{"compound": "protactinium nitride PaN", "space_group": "Fm-3m", "method": "phonons alone in PBEsol, at 300 K", "electron mean free path λ (300 K) [nm]": 43.7}
{"compound": "Th-Hg compound Th₂Hg", "space_group": "I4/mcm", "method": "phonons alone in PBEsol, at 300 K", "electron mean free path λ (300 K) [nm]": 3.9}
{"compound": "SrCd2Ge2", "space_group": "I4/mmm", "method": "phonons alone in PBEsol, at 300 K", "electron mean free path λ (300 K) [nm]": 4.6}
{"compound": "Pt5AlP", "space_group": "P4/mmm", "method": "phonons alone in PBEsol, at 300 K", "electron mean free path λ (300 K) [nm]": 22.7}
{"compound": "NdCu2Ge2", "space_group": "I4/mmm", "method": "phonons alone in PBEsol, at 300 K", "electron mean free path λ (300 K) [nm]": 14.4}
{"compound": "Pd-Cd-Pb compound Pd₆CdPb", "space_group": "Fm-3m", "method": "phonons alone in PBEsol, at 300 K", "electron mean free path λ (300 K) [nm]": 8.2}
{"compound": "Cs-Y-Hg-Cd compound CsYHg₂Cd₂", "space_group": "P-3m1", "method": "phonons alone in PBEsol, at 300 K", "electron mean free path λ (300 K) [nm]": 4.4}
{"compound": "Li-Ag compound LiAg₃", "space_group": "I4/mmm", "method": "phonons alone in PBEsol, at 300 K", "electron mean free path λ (300 K) [nm]": 30.1}
{"compound": "Pt-Ag compound PtAg", "space_group": "P6₃/mmc", "method": "phonons alone in PBEsol, at 300 K", "electron mean free path λ (300 K) [nm]": 23.7}
{"compound": "1T-Ta2CS2", "space_group": "P-3m1", "method": "phonons alone in PBEsol, at 300 K", "electron mean free path λ (300 K) [nm]": 4.9}
{"compound": "calcium zinc iodide Ca₂Zn₂I", "space_group": "P6₃/mmc", "method": "phonons alone in PBEsol, at 300 K", "electron mean free path λ (300 K) [nm]": 7.2}
{"compound": "Tc-Rh compound TcRh₃", "space_group": "P6₃/mmc", "method": "phonons alone in PBEsol, at 300 K", "electron mean free path λ (300 K) [nm]": 6.0}
{"compound": "Ti₂PTe₂", "space_group": "R-3m", "method": "phonons alone in PBEsol, at 300 K", "electron mean free path λ (300 K) [nm]": 4.9}
{"compound": "osmium aluminum silicide Os₂Al₂Si", "space_group": "I4/mmm", "method": "phonons alone in PBEsol, at 300 K", "electron mean free path λ (300 K) [nm]": 20.4}
{"compound": "MgAg2", "space_group": "Cmcm", "method": "phonons alone in PBEsol, at 300 K", "electron mean free path λ (300 K) [nm]": 25.7}
{"compound": "Li2AuAl", "space_group": "F-43m", "method": "phonons alone in PBEsol, at 300 K", "electron mean free path λ (300 K) [nm]": 13.8}
{"compound": "Lu2IrPd", "space_group": "Fm-3m", "method": "phonons alone in PBEsol, at 300 K", "electron mean free path λ (300 K) [nm]": 19.9}
{"compound": "rock salt YP", "space_group": "Fm-3m", "method": "phonons alone in PBEsol, at 300 K", "electron mean free path λ (300 K) [nm]": 29.4}
{"compound": "thorium rhodium aluminum silicide Th₃RhAl₃Si₂", "space_group": "P-62m", "method": "phonons alone in PBEsol, at 300 K", "electron mean free path λ (300 K) [nm]": 4.6}
{"compound": "iridium copper boride IrCuB", "space_group": "Fdd2", "method": "phonons alone in PBEsol, at 300 K", "electron mean free path λ (300 K) [nm]": 9.2}
{"compound": "YCo2Si2", "space_group": "I4/mmm", "method": "phonons alone in PBEsol, at 300 K", "electron mean free path λ (300 K) [nm]": 11.0}
{"compound": "S-MgCuAl₂", "method": "phonons alone in PBEsol, at 300 K", "electron mean free path λ (300 K) [nm]": 22.4}
{"compound": "Ca-Mg-Pd compound CaMgPd₂", "space_group": "P4/mmm", "method": "phonons alone in PBEsol, at 300 K", "electron mean free path λ (300 K) [nm]": 20.8}
{"compound": "Th-Pt-Al compound ThPtAl", "space_group": "P-62m", "method": "phonons alone in PBEsol, at 300 K", "electron mean free path λ (300 K) [nm]": 8.5}
{"compound": "sodium lithium nickel hydride NaLiNiH₄", "space_group": "Pmmm", "method": "phonons alone in PBEsol, at 300 K", "electron mean free path λ (300 K) [nm]": 40.0}
{"compound": "Ti-W-Tc compound TiWTc₂", "space_group": "Fm-3m", "method": "phonons alone in PBEsol, at 300 K", "electron mean free path λ (300 K) [nm]": 29.9}
{"compound": "titanium iridium boride Ti₂IrB₂", "space_group": "Cmmm", "method": "phonons alone in PBEsol, at 300 K", "electron mean free path λ (300 K) [nm]": 6.2}
{"compound": "Y2CCl", "space_group": "R-3m", "method": "phonons alone in r2SCAN, at 300 K", "electron mean free path λ (300 K) [nm]": 5.7}
{"compound": "Rb-Au-Cd compound Rb₂Au₂Cd", "space_group": "Immm", "method": "phonons alone in PBEsol, at 300 K", "electron mean free path λ (300 K) [nm]": 12.6}
{"compound": "Zr-Bi compound Zr₃Bi", "space_group": "Pm-3n", "method": "phonons alone in PBEsol, at 300 K", "electron mean free path λ (300 K) [nm]": 1.0}
{"compound": "calcium nickel copper phosphide CaNiCuP₂", "space_group": "I-4m2", "method": "phonons alone in PBEsol, at 300 K", "electron mean free path λ (300 K) [nm]": 15.0}
{"compound": "ordered PtCd₀.₅Zn₀.₅", "space_group": "P4/mmm", "method": "phonons alone in PBEsol, at 300 K", "electron mean free path λ (300 K) [nm]": 36.8}